1. NaCl-type thorium nitride: vdW-DF-cx volume of the unit cell (8 atoms) 135.7 Å³, volume per atom 16.96 Å³
2. valentinite (antimony sesquioxide): r2SCAN meta-GGA volume of the conventional unit cell (20 atoms) 342.4 Å³, volume per atom 17.12 Å³
3. Hf3NbPdIn (Pm): PET-OMat-S (machine-learned potential) volume of the unit cell (Z = 1) 120.5 Å³
4. δ′-dititanium nitride: GFN1-xTB (tight binding) unit cell volume (Z = 4) 146.8 Å³
5. Sc2TiO3 (P-3m1): r2SCAN meta-GGA volume of the unit cell (6 atoms) 63.69 Å³, volume per atom 10.62 Å³
6. MgHg2ZnTe4 (Pmm2): GGA-PBEsol unit cell volume (8 atoms) 260.0 Å³, volume per atom 32.50 Å³
7. Tl5Nb2S4Cl9 (Immm): GGA-PBE unit-cell volume 1126 Å³, number of formula units Z 2, volume per atom 28.16 Å³
8. Zr4Ta2C5 (C2/m): r2SCAN+D3(BJ)-ATM cell volume (22 atoms) 293.9 Å³